Li3PuTi2Se6 (C2/m) by r²SCAN → energy above hull 33 meV/atom, cohesive energy 4.21 eV/atom, states at Fermi level 0.17 per eV per atom, unenhanced Sommerfeld coefficient 4.7 mJ/(mol K²), density 5.54 g/cm³, formation energy with spin-orbit coupling -1.498 eV/atom
Ba2Bi2Si4O13 (C2/c) by r²SCAN → isochoric heat capacity (50 K) 86 J/(mol K), isochoric heat capacity (100 K) 178 J/(mol K), isochoric heat capacity (200 K) 298 J/(mol K), isochoric heat capacity (298 K) 370 J/(mol K), isochoric heat capacity (600 K) 466 J/(mol K), isochoric heat capacity (1000 K) 500 J/(mol K)
Hf4Ru3Co (Pmmm) by PBEsol+DMFT → electronic heat capacity coefficient γ 16.736 mJ/(mol K²)
MoO3 (P31c) by a learned potential, harmonic, at constant volume, without any electrons' part, on a structure that the potential relaxed and DFT didn't → harmonic heat capacity at 298 K by a learned potential 71.2 J/(mol K) [experimental value: MoO3 (Pnma): heat capacity 74.494 J/(mol K) (298.15 K, from polynomial fit to data)]
Y4ZnIn (P4/mmm) by r²SCAN → energy above hull 53 meV/atom, cohesive energy 3.72 eV/atom, states at Fermi level 0.62 per eV per atom, unenhanced Sommerfeld coefficient 8.70 mJ/(mol K²), density 5.33 g/cm³
Pu2AsON (P3m1) by r²SCAN → energy above hull 0.0 meV/atom, cohesive energy 5.45 eV/atom, states at Fermi level 0.38 per eV per atom, unenhanced Sommerfeld coefficient 4.45 mJ/(mol K²), density 11.21 g/cm³, formation energy with spin-orbit coupling -2.092 eV/atom
Na3AuGe4 (Pmmn) by r²SCAN → energy above hull 19 meV/atom, cohesive energy 2.98 eV/atom, states at Fermi level 0.06 per eV per atom, unenhanced Sommerfeld coefficient 1.04 mJ/(mol K²), density 4.89 g/cm³, formation energy with spin-orbit coupling -0.215 eV/atom
HfTi2N4 (Cmcm) by PET-MAD, harmonic, on a structure that the potential relaxed and DFT didn't → ratio of the lowest phonon gap's upper edge to its lower (1 if there is no gap) by a learned potential 1, zero-point energy by a learned potential 73.3 meV per atom, vibrational entropy at 298 K by a learned potential 119.0 J/(mol K)
ordered CdTe0.5S0.5 (P-4m2) by r2SCAN+rVV10 → isochoric heat capacity (50 K) 22.0 J/(mol K), isochoric heat capacity (100 K) 35.8 J/(mol K), isochoric heat capacity (200 K) 45.2 J/(mol K), isochoric heat capacity (298 K) 47.6 J/(mol K), isochoric heat capacity (600 K) 49.4 J/(mol K), isochoric heat capacity (1000 K) 49.6 J/(mol K)
FeIr7 (Fm-3m), external pressure of 20 GPa by PBEsol+DMFT (remark: not the ground state) → electronic heat capacity coefficient γ 22.552 mJ/(mol K²)
orthorhombic NaMnO2 by r2SCAN+U → vibrational entropy (50 K) 2.4 J/(mol K), vibrational entropy (100 K) 14.8 J/(mol K), vibrational entropy (200 K) 47.2 J/(mol K), vibrational entropy (298 K) 75.6 J/(mol K), vibrational entropy (600 K) 136.8 J/(mol K), vibrational entropy (1000 K) 185.6 J/(mol K)
ZrV2O7 (Pa-3) by r2SCAN, harmonic, at constant volume → harmonic heat capacity at 298 K by r2SCAN 184 J/(mol K)
Mg14CuAl (P-6m2) by r²SCAN → energy above hull 68 meV/atom, cohesive energy 1.94 eV/atom, states at Fermi level 0.31 per eV per atom, unenhanced Sommerfeld coefficient 11.8 mJ/(mol K²), density 2.13 g/cm³
Sr2FePtO6 (P21/c) by r2SCAN+U → energy above hull 0.0 meV/atom, states at Fermi level 0.32 per eV per atom, unenhanced Sommerfeld coefficient 7.7 mJ/(mol K²), density 7.10 g/cm³, formation energy with spin-orbit coupling -2.044 eV/atom
In2BiSb (P-4m2) by PET-OMAD-S (machine-learned potential) → mean linear thermal expansion coefficient at 300 K 6.147 10⁻⁶/K, mean Grüneisen parameter at 300 K 0.609, heat capacity at constant pressure at 300 K 97.56 J/(mol K), entropy at 298.15 K 188.52 J/(mol K)
Rb3MgH5 (I4/mcm) by r²SCAN → vibrational entropy (50 K) 45.9 J/(mol K), vibrational entropy (100 K) 102.6 J/(mol K), vibrational entropy (200 K) 180.0 J/(mol K), vibrational entropy (298 K) 237.6 J/(mol K), vibrational entropy (600 K) 360.9 J/(mol K), vibrational entropy (1000 K) 465.3 J/(mol K)
AgCu2InSe4 (I-42m) by PBEsol+DMFT → electronic heat capacity coefficient γ 16.784 mJ/(mol K²)
HfAg2Zn3 (P4/mmm) by r²SCAN → energy above hull 61 meV/atom, cohesive energy 2.85 eV/atom, states at Fermi level 0.37 per eV per atom, unenhanced Sommerfeld coefficient 5.22 mJ/(mol K²), density 10.06 g/cm³, formation energy with spin-orbit coupling -0.101 eV/atom
BaAlGe (P-6m2) by r²SCAN → static bulk modulus 47 GPa, bulk modulus at 0 K 46 GPa, bulk modulus at 300 K 44 GPa, heat capacity at constant pressure at 300 K 74.1 J/(mol K), specific heat at 300 K 0.313 J/(g K), electrons part of heat capacity 0.9 J/(mol K)
Ru2CoNi (R-3m) by PBEsol+DMFT → electronic heat capacity coefficient γ 21.244 mJ/(mol K²)
CuAu3Al2 (C2/m) by r²SCAN → energy above hull 43 meV/atom, cohesive energy 3.83 eV/atom, states at Fermi level 0.27 per eV per atom, unenhanced Sommerfeld coefficient 3.84 mJ/(mol K²), density 12.34 g/cm³, formation energy with spin-orbit coupling -0.292 eV/atom
La3CoSb (Pm-3m) by r2SCAN+rVV10 → energy above hull 106 meV/atom, cohesive energy 4.67 eV/atom, states at Fermi level 0.64 per eV per atom, unenhanced Sommerfeld coefficient 7.60 mJ/(mol K²), density 6.90 g/cm³, formation energy with spin-orbit coupling -0.574 eV/atom
B2 RuSi by PET-OMAD-S (machine-learned potential) → mean linear thermal expansion coefficient at 300 K 9.677 10⁻⁶/K, mean Grüneisen parameter at 300 K 2.419, heat capacity at constant pressure at 300 K 45.32 J/(mol K), entropy at 298.15 K 49.96 J/(mol K)
Sr2AuGeSi2 (Fmmm) by r²SCAN → energy above hull 0.0 meV/atom, cohesive energy 4.07 eV/atom, states at Fermi level 0.11 per eV per atom, unenhanced Sommerfeld coefficient 1.62 mJ/(mol K²), density 5.77 g/cm³, formation energy with spin-orbit coupling -0.714 eV/atom
Ba2Ni(OH)6 (P2_1/c) by r2SCAN+U → vibrational entropy (50 K) 27 J/(mol K), vibrational entropy (100 K) 81 J/(mol K), vibrational entropy (200 K) 189 J/(mol K), vibrational entropy (298 K) 278 J/(mol K), vibrational entropy (600 K) 468 J/(mol K), vibrational entropy (1000 K) 626 J/(mol K)
TaNb3C4 (I4/mmm) by PBEsol+DMFT → electronic heat capacity coefficient γ 6.896 mJ/(mol K²)
NiVO4 (C2/m) by PBEsol+DMFT → electronic heat capacity coefficient γ 18.498 mJ/(mol K²)
Mn8N (111) (Fm-3m), slab thickness = 4.1 Å by PBEsol+DMFT → electronic heat capacity coefficient γ 104.58 mJ/(mol K²)
KMnVO4 (R-3) by a learned potential, harmonic, on a structure that the potential relaxed and DFT didn't → ratio of the lowest phonon gap's upper edge to its lower (1 if there is no gap) by a learned potential 1.06, zero-point energy by a learned potential 63.4 meV per atom, vibrational entropy at 298 K by a learned potential 157.5 J/(mol K)
Sr2MnCrCmO7 (I4mm) by r2SCAN+U → energy above hull 32 meV/atom, states at Fermi level 0.17 per eV per atom, unenhanced Sommerfeld coefficient 0.49 ×10⁻⁴ k_B/K per atom, density 7.24 g/cm³, net moment 7.58 μB per formula unit, formation energy with spin-orbit coupling -2.834 eV/atom
Y3CoZn2 (P4/mmm) by PBEsol+DMFT → electronic heat capacity coefficient γ 23.454 mJ/(mol K²)
ScRh3B2 (P6/mmm) by PBEsol+DMFT → electronic heat capacity coefficient γ 5.370 mJ/(mol K²)